Calculated properties

Calculations on Sc2Pd6B [#123] with r2SCAN meta-GGA yield an electrons per atom (filled shells, Sc 3d) of 1.6, a band centre from the Fermi level (filled shells, Sc 3d) of -3.43 eV, an electrons per atom (filled shells, Pd 4d) of 9.3, a band centre from the Fermi level (filled shells, Pd 4d) of -3.95 eV, an electrons per atom (filled shells, B 2p) of 2.5 and a band centre from the Fermi level (filled shells, B 2p) of -5.20 eV.
With r2SCAN meta-GGA, we obtain for MoCrMnGa [#216] an electrons per atom (filled shells, Ga 4s) of 1.1, a band centre from the Fermi level (filled shells, Ga 4s) of -7.68 eV, an electrons per atom (filled shells, Ga 4p) of 2.7 and a band centre from the Fermi level (filled shells, Ga 4p) of -3.43 eV.
With r2SCAN meta-GGA, we obtain for Ca3Co4P4 [#217] an electrons per atom (filled shells, Co 3d) of 8.0, a band centre from the Fermi level (filled shells, Co 3d) of -2.17 eV, an electrons per atom (filled shells, P 3p) of 4.1 and a band centre from the Fermi level (filled shells, P 3p) of -4.33 eV.
Calculations on La4TeSeS2 [P2/m] with r2SCAN+rVV10 yield an electrons per atom (filled shells, La 5d) of 2.1, an electrons per atom (filled shells, La 4f) of 0.2, a band centre from the Fermi level (filled shells, La 4f) of -2.34 eV, an electrons per atom (filled shells, Te 5s) of 1.5, a band centre from the Fermi level (filled shells, Te 5s) of -12.12 eV and an electrons per atom (filled shells, Te 5p) of 4.4.
With r2SCAN+rVV10, we obtain for C5H3CuIN3S [#14] an electrons per atom (filled shells, Cu 3d) of 9.7, a band centre from the valence band top (filled shells, Cu 3d) of -1.49 eV, an electrons per atom (filled shells, C 2p) of 2.3, a band centre from the valence band top (filled shells, C 2p) of -6.22 eV, an electrons per atom (filled shells, N 2p) of 3.4 and a band centre from the valence band top (filled shells, N 2p) of -5.41 eV.
Calculations on K7Cu3O8 [P-1] with r2SCAN meta-GGA yield an electrons per atom (filled shells, K 3p) of 5.9, a band centre from the valence band top (filled shells, K 3p) of -12.83 eV, an electrons per atom (filled shells, Cu 3d) of 9.0, a band centre from the valence band top (filled shells, Cu 3d) of -3.07 eV, an electrons per atom (filled shells, O 2p) of 5.1 and a band centre from the valence band top (filled shells, O 2p) of -1.87 eV.
Calculations on Gd2RuO6 [#15] with r2SCAN meta-GGA yield an electrons per atom (filled shells, Gd 5d) of 1.1, a band centre from the valence band top (filled shells, Gd 5d) of -3.14 eV, an electrons per atom (filled shells, Gd 4f) of 7.1, a band centre from the valence band top (filled shells, Gd 4f) of -2.78 eV, an electrons per atom (filled shells, Ru 4d) of 5.4 and a band centre from the valence band top (filled shells, Ru 4d) of -5.23 eV.
With r2SCAN meta-GGA, we obtain for BaRhSn3 [I4mm] an electrons per atom (filled shells, Sn 5p) of 2.8 and a band centre from the Fermi level (filled shells, Sn 5p) of -2.62 eV.
Calculations on alpha-Tb2S3 with r2SCAN meta-GGA yield an electrons per atom (filled shells, Tb 5d) of 1.8, an electrons per atom (filled shells, S 3p) of 4.7 and a band centre from the valence band top (filled shells, S 3p) of -2.32 eV.
With r2SCAN meta-GGA, we obtain for BaAgIn2 [#63] an electrons per atom (filled shells, Ba 5p) of 6.0, a band centre from the Fermi level (filled shells, Ba 5p) of -14.15 eV, an electrons per atom (filled shells, Ag 4d) of 9.8, a band centre from the Fermi level (filled shells, Ag 4d) of -5.20 eV, an electrons per atom (filled shells, In 5s) of 1.4 and a band centre from the Fermi level (filled shells, In 5s) of -5.21 eV.
Calculations on Sc4PdAgGa2 [#166] with r2SCAN meta-GGA yield an electrons per atom (filled shells, Ga 4s) of 1.3, a band centre from the Fermi level (filled shells, Ga 4s) of -6.49 eV, an electrons per atom (filled shells, Ga 4p) of 2.9 and a band centre from the Fermi level (filled shells, Ga 4p) of -2.16 eV.
With r2SCAN meta-GGA, we obtain for Ba4Ag2In [#166] an electrons per atom (filled shells, In 5p) of 3.3 and a band centre from the Fermi level (filled shells, In 5p) of -0.75 eV.
With r2SCAN meta-GGA, we obtain for LiSrN [#131] an electrons per atom (filled shells, N 2p) of 4.8 and a band centre from the valence band top (filled shells, N 2p) of -1.02 eV.
With r2SCAN meta-GGA, we obtain for antiperovskite Li3OBr [Pm-3m] an electrons per atom (filled shells, O 2p) of 5.5, a band centre from the valence band top (filled shells, O 2p) of -0.73 eV, an electrons per atom (filled shells, Br 4p) of 5.7 and a band centre from the valence band top (filled shells, Br 4p) of -3.16 eV.
Calculations on Fe4Rh [C2/m] with r2SCAN meta-GGA yield an electrons per atom (filled shells, Fe 3d) of 6.7, a band centre from the Fermi level (filled shells, Fe 3d) of -2.63 eV, an electrons per atom (filled shells, Rh 4d) of 8.3 and a band centre from the Fermi level (filled shells, Rh 4d) of -3.17 eV.
Calculations on CaGe(SO4)3 [#161] with r2SCAN meta-GGA yield an electrons per atom (filled shells, O 2p) of 4.9 and a band centre from the valence band top (filled shells, O 2p) of -2.93 eV.
Calculations on Li4Cr3Sn2V3O16 [#1] with r2SCAN+U yield an electrons per atom (filled shells, Cr 3d) of 4.1, a band centre from the valence band top (filled shells, Cr 3d) of -2.84 eV, an electrons per atom (filled shells, Sn 5s) of 0.7, a band centre from the valence band top (filled shells, Sn 5s) of -7.68 eV, an electrons per atom (filled shells, Sn 5p) of 0.9 and a band centre from the valence band top (filled shells, Sn 5p) of -5.45 eV.
With r2SCAN meta-GGA, we obtain for La2Ni4CuB4 [C2/m] an electrons per atom (filled shells, Cu 3d) of 9.6, a band centre from the Fermi level (filled shells, Cu 3d) of -3.45 eV, an electrons per atom (filled shells, B 2p) of 2.7 and a band centre from the Fermi level (filled shells, B 2p) of -4.30 eV.
With r2SCAN+rVV10, we obtain for Cd2TeSe [#156] an electrons per atom (filled shells, Se 4p) of 5.2 and a band centre from the valence band top (filled shells, Se 4p) of -2.48 eV.
Calculations on Zr3TaC4 [Cmmm] with r2SCAN meta-GGA yield an electrons per atom (filled shells, Zr 4d) of 2.8, an electrons per atom (filled shells, Ta 5d) of 3.5, an electrons per atom (filled shells, C 2p) of 3.3 and a band centre from the Fermi level (filled shells, C 2p) of -3.42 eV.
Calculations on Ni3Sn2Se2 [#166] with r2SCAN meta-GGA yield an electrons per atom (filled shells, Se 4p) of 4.5 and a band centre from the Fermi level (filled shells, Se 4p) of -4.45 eV.
With r2SCAN+rVV10, we obtain for Fr2NaAmI6 [Fm-3m] an electrons per atom (filled shells, Am 6d) of 2.1, an electrons per atom (filled shells, Am 5f) of 6.4, a band centre from the valence band top (filled shells, Am 5f) of -0.88 eV, an electrons per atom (filled shells, I 5p) of 5.4 and a band centre from the valence band top (filled shells, I 5p) of -1.54 eV.
Calculations on MgSi16O32 [#10] with r2SCAN meta-GGA yield an electrons per atom (filled shells, Si 3p) of 0.9, a band centre from the valence band top (filled shells, Si 3p) of -8.33 eV, an electrons per atom (filled shells, O 2p) of 5.0 and a band centre from the valence band top (filled shells, O 2p) of -6.34 eV.
Calculations on CaIn4SnSe8 [#160] with r2SCAN+rVV10 yield an electrons per atom (filled shells, In 5s) of 1.0, a band centre from the Fermi level (filled shells, In 5s) of -6.70 eV, an electrons per atom (filled shells, In 5p) of 1.6, an electrons per atom (filled shells, Sn 5s) of 1.8, a band centre from the Fermi level (filled shells, Sn 5s) of -5.65 eV and an electrons per atom (filled shells, Sn 5p) of 1.8.